Computed values

δ-GeS₂, Cl at the S position, site 16d at 0 0.25 0.01, in the growth that favours it most
functional: r2SCAN+rVV10 with HSE06 band edges
defect formation energy at mid-gap: 1.01 eV

NH₄CsF₂ (Pnma), H monovacancy, site 8d at 0.17 0.55 0.44, in equilibrium with the phases into which the crystal would decompose
functional: r2SCAN with HSE06 band edges
defect formation energy at mid-gap: 2.14 eV